Simulation summary

r²SCAN+rVV10 gives the manganese iron sulfide Mn<sub>5</sub>Fe<sub>2</sub>S<sub>8</sub> (C2) a cell volume V of 621.3 Å³, a number of formula units Z of 2 and a volume per atom of 20.71 Å³.
DFT (LDA) gives SbS (P-3m1) a unit cell volume of 286.7 Å³ and a number of atoms in the cell of 12.
DFT-PBEsol predicts that GaAlNSb (Pmm2) has a unit cell volume of 72.67 Å³, a number of formula units Z of 1 and a volume per atom of 18.17 Å³.
DFT (r2SCAN) gives the strontium tungsten sulfide SrW<sub>6</sub>S<sub>8</sub> (R-3) (remark: doubtful: the cell's symmetry or starting geometry may have kept it from a lower structure) a unit cell volume (hexagonal axes) of 869.0 Å³ and a number of formula units Z of 3.
PET-OMAD-S (machine-learned potential) predicts that the magnesium lead selenide MgPb<sub>3</sub>Se<sub>4</sub> (P-43m) has a cell volume of 283.1 Å³ and a number of formula units Z of 1.
hybrid DFT (HSE06) predicts that CuSnAsSe (R3m) has a unit cell volume (hexagonal axes, 12 atoms) of 294.7 Å³ and a volume per atom of 24.56 Å³.
DFT (r2SCAN) gives the Mn-Co-Al compound Mn<sub>2</sub>CoAl (F-43m) a volume of the conventional unit cell (16 atoms) of 198.9 Å³.
GFN1-xTB (tight binding) predicts that Pb<sub>4</sub>STe<sub>2</sub>Se (C2/m) has a unit cell volume (16 atoms) of 433.8 Å³.
SCAN gives the lanthanum yttrium tantalum oxide La<sub>2</sub>YTaO<sub>7</sub> (Cmmm) a volume of the unit cell of 321.0 Å³, a number of atoms in the cell of 22 and a volume per atom of 14.59 Å³.
vdW-DF3-opt1 predicts that the sodium aluminum hydride Na<sub>2</sub>AlH<sub>5</sub> (P4/mmm) has a cell volume of 95.61 Å³, a number of formula units Z of 1 and a volume per atom of 11.95 Å³.
r²SCAN+rVV10 gives tantalum dioxide fluoride (TaO<sub>2</sub>F) (Cc) a cell volume V of 221.6 Å³, a number of atoms in the cell of 16 and a volume per atom of 13.85 Å³.
DFT (r2SCAN) predicts that the Y-Pt-Au compound Y<sub>3</sub>Pt<sub>2</sub>Au (P4/mmm) has a cell volume V of 130.6 Å³ and a number of atoms in the cell of 6.
EAM (force field) gives L12 Pd<sub>3</sub>Pt (Pm-3m) a conventional cell volume of 58.51 Å³, a number of atoms in the cell of 4 and a volume per atom of 14.63 Å³.
PET-OMat-S+D3(BJ) (machine-learned potential) gives muriate of potash (KCl) (Pm-3m) a volume of the unit cell of 53.04 Å³ and a number of atoms in the cell of 2.
vdW-DF2 gives Sn<sub>2</sub>Ge<sub>3</sub>Se<sub>5</sub> (Immm) a unit cell volume of 560.2 Å³ and a number of formula units Z of 2.
rigid-ion Morse (force field) predicts that θ-Al2O3 (C2/m) has a unit cell volume of 178.7 Å³ and a number of atoms in the cell of 20.
DFT (r2SCAN) predicts that the scandium cobalt ruthenium antimonide Sc<sub>4</sub>CoRu<sub>7</sub>Sb<sub>4</sub> (P-43m) has a cell volume (Z = 1) of 254.1 Å³.
DFT (r2SCAN) predicts that YCoIrB2 (I-4m2) has a cell volume (10 atoms) of 129.8 Å³.
DFT (LDA) predicts that ScAgTe2 (R3m) has a unit cell volume (hexagonal axes, 12 atoms) of 323.7 Å³.
PET-OMAD-S (machine-learned potential) gives La3CuSnSe7 (P63) a unit cell volume of 621.6 Å³ and a number of atoms in the cell of 24.
hybrid DFT (HSE06) predicts that silver(III) fluoride (AgF<sub>3</sub>) (P6<sub>3</sub>22) has a unit cell volume (Z = 2) of 112.2 Å³ and a volume per atom of 14.03 Å³.
HSE06+D3 gives GeIBr (R-3m) a unit cell volume (hexagonal axes, 18 atoms) of 563.2 Å³.
DFT (r2SCAN) gives Zn<sub>6</sub>SSe<sub>2</sub>Te<sub>3</sub> (Pmm2) a unit cell volume (12 atoms) of 299.9 Å³.
DFT-PBEsol predicts that CaLiYIn (F-43m) has a unit-cell volume (16 atoms) of 417.7 Å³.
hybrid DFT (HSE06) gives BaMgHg2Al2 (P-3m1) a unit cell volume (Z = 1) of 150.7 Å³.
HSE06+D3(BJ) gives V2Te (P4/nmm) a conventional cell volume (Z = 2) of 98.40 Å³.
DFT (r2SCAN) gives the radium niobium oxide RaNb<sub>2</sub>O<sub>6</sub> (C222<sub>1</sub>) a unit cell volume (72 atoms) of 1025 Å³ and a volume per atom of 14.23 Å³.
DFT (r2SCAN) gives Al<sub>4</sub>BAs<sub>3</sub>Bi<sub>2</sub> (R3m) a cell volume (hexagonal axes) of 737.6 Å³ and a number of formula units Z of 3.
SevenNet-0 (machine-learned potential) predicts that GeSi7 (P-4m2) has a cell volume V of 166.1 Å³ and a number of formula units Z of 1.
DFT (r2SCAN) gives CaLa3Si8 (P-4m2) a cell volume V of 259.6 Å³ and a number of atoms in the cell of 12.
SevenNet-l3i5 (machine-learned potential) gives HgBi2F8 (C2/m) a unit cell volume (22 atoms) of 363.9 Å³.
DFT (r2SCAN) gives the Tb-Ni-Sn compound Tb<sub>6</sub>Ni<sub>2</sub>Sn (Immm) a unit cell volume (36 atoms) of 920.5 Å³.